Calculations on amorphous Ti0.6La0.4O1.8 on GaN with dielectric-dependent PBE0 (remark: a learned potential made the glass) yield a calculated dielectric film band gap (E_g) of 5.032 eV.
With dielectric-dependent PBE0, we obtain for the a-Ta0.8Sr0.2O2.2/GaN interface (remark: a learned potential made the glass) a calculated dielectric film band gap (E_g) of 5.901 eV.
Calculations on the a-Si0.8Mg0.2O1.8/4H-SiC interface with dielectric-dependent PBE0 (remark: a learned potential made the glass) yield a calculated dielectric film band gap (E_g) of 8.707 eV.
With dielectric-dependent PBE0, we obtain for the a-B0.6Ta0.4O1.9/GaN interface (remark: a learned potential made the glass) a calculated dielectric film band gap (E_g) of 6.770 eV.
Calculations on the a-Ge2Ta2O9/GaN interface with dielectric-dependent PBE0 (remark: a learned potential made the glass) yield a calculated dielectric film band gap (E_g) of 6.459 eV.
Calculations on amorphous Hf0.8Mg0.2O1.1N0.47 on GaN with dielectric-dependent PBE0 (remark: a learned potential made the glass) yield a calculated dielectric film band gap (E_g) of 4.484 eV.
Calculations on the a-Ti0.6Be0.4O1.6/single-layer WS2 interface with dielectric-dependent PBE0 (remark: a learned potential made the glass; this method failed its lab check) yield a calculated dielectric film band gap (E_g) of 5.052 eV.
Calculations on the a-Ta0.9Sm0.1O2.4/single-layer WS2 interface with dielectric-dependent PBE0 (remark: a learned potential made the glass; this method failed its lab check; 4f levels left out) yield a calculated dielectric film band gap (E_g) of 5.673 eV.
Calculations on the a-Al0.8P0.2O1.7/GaN interface with dielectric-dependent PBE0 (remark: a learned potential made the glass) yield a calculated dielectric film band gap (E_g) of 8.117 eV.
Calculations on the a-Si0.8Hf0.2O2/Ge7Sn interface with dielectric-dependent PBE0 (remark: a learned potential made the glass; this method failed its lab check) yield a calculated dielectric film band gap (E_g) of 8.956 eV.
Calculations on the a-La0.6Ba0.4O1.3/4H-SiC interface with dielectric-dependent PBE0 (remark: a learned potential made the glass) yield a calculated dielectric film band gap (E_g) of 4.511 eV.
With dielectric-dependent PBE0, we obtain for the a-Si0.8Sr0.2O1.31N0.33/GaN interface (remark: a learned potential made the glass) a calculated dielectric film band gap (E_g) of 6.974 eV.